Computed values

Calculations on La2YbSi2 [P4/mbm] with r2SCAN yield an energy above hull of 0.0 meV/atom, a cohesive energy of 4.62 eV/atom, a states at Fermi level of 0.56 per eV per atom, an unenhanced Sommerfeld coefficient of 6.55 mJ/(mol K²), a density of 6.20 g/cm³ and a formation energy with spin-orbit coupling of -0.780 eV/atom.
Calculations on PtSn6Sb [C2/m] with r2SCAN yield an energy above hull of 120 meV/atom, a cohesive energy of 3.54 eV/atom, a states at Fermi level of 0.39 per eV per atom, an unenhanced Sommerfeld coefficient of 7.28 mJ/(mol K²), a density of 7.19 g/cm³ and a formation energy with spin-orbit coupling of -0.061 eV/atom.
With r2SCAN, we obtain for LaRu2GeP [I4mm] an energy above hull of 0.0 meV/atom, a cohesive energy of 5.73 eV/atom, a states at Fermi level of 0.46 per eV per atom, an unenhanced Sommerfeld coefficient of 5.45 mJ/(mol K²) and a density of 8.23 g/cm³.
Calculations on Mn5Pd4Pt [Pmmm] with r2SCAN yield an energy above hull of 0.0 meV/atom, a cohesive energy of 4.41 eV/atom, a states at Fermi level of 0.11 per eV per atom, an unenhanced Sommerfeld coefficient of 2.5 mJ/(mol K²), a density of 10.12 g/cm³ and a formation energy with spin-orbit coupling of -0.585 eV/atom.
With r2SCAN, we obtain for Zr4MnBi [Pnma] an energy above hull of 43 meV/atom, a cohesive energy of 4.95 eV/atom, a states at Fermi level of 0.57 per eV per atom, an unenhanced Sommerfeld coefficient of 8.10 mJ/(mol K²), a density of 7.89 g/cm³ and a formation energy with spin-orbit coupling of -0.220 eV/atom.
With r2SCAN, we obtain for Ca5Y [P4/mmm] an energy above hull of 52 meV/atom, a cohesive energy of 2.37 eV/atom, a states at Fermi level of 1.09 per eV per atom, an unenhanced Sommerfeld coefficient of 15.42 mJ/(mol K²) and a density of 1.95 g/cm³.
Calculations on Zr6Al7 [R-3m] with r2SCAN yield an energy above hull of 0.0 meV/atom, a cohesive energy of 5.12 eV/atom, a states at Fermi level of 0.50 per eV per atom, an unenhanced Sommerfeld coefficient of 15.3 mJ/(mol K²) and a density of 5.01 g/cm³.
With r2SCAN, we obtain for Fe2Ir [Cmcm] an energy above hull of 20 meV/atom, a cohesive energy of 5.64 eV/atom, a states at Fermi level of 0.41 per eV per atom, an unenhanced Sommerfeld coefficient of 2.85 mJ/(mol K²), a density of 12.9 g/cm³ and a formation energy with spin-orbit coupling of -0.153 eV/atom.
Calculations on Ba7Ga4Sb9 [Pmmn] with r²SCAN+rVV10 yield an energy above hull of 0.0 meV/atom, a cohesive energy of 3.61 eV/atom, a states at Fermi level of 0.03 per eV per atom, an unenhanced Sommerfeld coefficient of 1.4 mJ/(mol K²), a density of 5.54 g/cm³ and a formation energy with spin-orbit coupling of -0.969 eV/atom. Experiment gives it a density of 5.54 g/cm³ (orthorhombic, experimental, not from X-ray cell).
Calculations on BaFe2Si2 [I4/mmm] with r2SCAN yield an energy above hull of 139 meV/atom, a cohesive energy of 4.36 eV/atom, a states at Fermi level of 0.36 per eV per atom, an unenhanced Sommerfeld coefficient of 4.30 mJ/(mol K²) and a density of 4.99 g/cm³.
Calculations on Pd3Ag4 [Immm] with r2SCAN yield an energy above hull of 6 meV/atom, a cohesive energy of 3.47 eV/atom, a states at Fermi level of 0.36 per eV per atom, an unenhanced Sommerfeld coefficient of 5.88 mJ/(mol K²) and a density of 11.02 g/cm³.
Calculations on Ta2V3Mn [P63/mmc] with r2SCAN yield an energy above hull of 21 meV/atom, a cohesive energy of 5.70 eV/atom, a states at Fermi level of 0.41 per eV per atom, an unenhanced Sommerfeld coefficient of 5.76 mJ/(mol K²), a density of 10.92 g/cm³ and a formation energy with spin-orbit coupling of -0.173 eV/atom.
With r2SCAN, we obtain for Mg3Pd2In [P4/mmm] an energy above hull of 1 meV/atom, a cohesive energy of 3.17 eV/atom, a states at Fermi level of 0.33 per eV per atom, an unenhanced Sommerfeld coefficient of 4.68 mJ/(mol K²) and a density of 6.19 g/cm³.
With r2SCAN, we obtain for Ba3Cu17AgP6 [C2/m] an energy above hull of 2 meV/atom, a cohesive energy of 3.92 eV/atom, a states at Fermi level of 0.24 per eV per atom, an unenhanced Sommerfeld coefficient of 15.1 mJ/(mol K²) and a density of 6.74 g/cm³.
Calculations on Sc3Fe2RhGe3 [Amm2] with r2SCAN yield an energy above hull of 34 meV/atom, a cohesive energy of 4.99 eV/atom, a states at Fermi level of 0.42 per eV per atom, an unenhanced Sommerfeld coefficient of 8.82 mJ/(mol K²) and a density of 6.44 g/cm³.
With r2SCAN, we obtain for MnAl2 [P4/mmm] an energy above hull of 101 meV/atom, a cohesive energy of 3.63 eV/atom, a states at Fermi level of 0.58 per eV per atom, an unenhanced Sommerfeld coefficient of 4.11 mJ/(mol K²) and a density of 3.69 g/cm³.
Calculations on Mg2NiGa8 [P4/mmm] with r2SCAN yield an energy above hull of 77 meV/atom, a cohesive energy of 2.91 eV/atom, a states at Fermi level of 0.32 per eV per atom, an unenhanced Sommerfeld coefficient of 8.1 mJ/(mol K²) and a density of 5.99 g/cm³.
With r2SCAN, we obtain for CoPd7 [Fm-3m] an energy above hull of 12 meV/atom, a cohesive energy of 4.19 eV/atom, a states at Fermi level of 0.96 per eV per atom, an unenhanced Sommerfeld coefficient of 18.00 mJ/(mol K²) and a density of 11.4 g/cm³.
With r2SCAN, we obtain for ScZr4Pt5Sn5 [R3m] an energy above hull of 5 meV/atom, a cohesive energy of 5.91 eV/atom, a states at Fermi level of 0.29 per eV per atom, an unenhanced Sommerfeld coefficient of 10.3 mJ/(mol K²), a density of 10.12 g/cm³ and a formation energy with spin-orbit coupling of -1.135 eV/atom.
Calculations on MgHf2Ga2 [P4/mbm] with r2SCAN yield an energy above hull of 38 meV/atom, a cohesive energy of 4.47 eV/atom, a states at Fermi level of 0.33 per eV per atom, an unenhanced Sommerfeld coefficient of 3.85 mJ/(mol K²), a density of 9.27 g/cm³ and a formation energy with spin-orbit coupling of -0.445 eV/atom.
With r2SCAN, we obtain for Mg2WRh3 [P4/mmm] an energy above hull of 90 meV/atom, a cohesive energy of 4.97 eV/atom, a states at Fermi level of 0.62 per eV per atom, an unenhanced Sommerfeld coefficient of 8.70 mJ/(mol K²), a density of 10.2 g/cm³ and a formation energy with spin-orbit coupling of -0.348 eV/atom.
With r2SCAN, we obtain for Rb3ZnF6 [I4/m] an energy above hull of 12 meV/atom, a cohesive energy of 3.50 eV/atom, a states at Fermi level of 0.54 per eV per atom, an unenhanced Sommerfeld coefficient of 12.7 mJ/(mol K²) and a density of 4.01 g/cm³.
Calculations on Ta4AlC3 MAX phase with r2SCAN yield an energy above hull of 4 meV/atom, a cohesive energy of 7.94 eV/atom, a states at Fermi level of 0.35 per eV per atom, an unenhanced Sommerfeld coefficient of 6.64 mJ/(mol K²), a density of 12.78 g/cm³ and a formation energy with spin-orbit coupling of -0.655 eV/atom. When it is measured, the density is 13.4 g/cm³ (β, theoretical density from lattice parameters).
With r2SCAN, we obtain for V15Cr [Cmmm] an energy above hull of 5 meV/atom, a cohesive energy of 4.59 eV/atom, a states at Fermi level of 1.47 per eV per atom, an unenhanced Sommerfeld coefficient of 55.5 mJ/(mol K²) and a density of 6.40 g/cm³.